| crystal | space group | method | remark | enthalpy of mixing ΔH_mix from the P-3m1 end members ZrAu2CuZn2 and HfAu2CuZn2 [meV atom⁻¹] |
|---|---|---|---|---|
| ordered Hf0.5Zr0.5Au2CuZn2 | #12 | HSEsol | doubtful: the cell and its end members may not have kept one structure | 0.337 |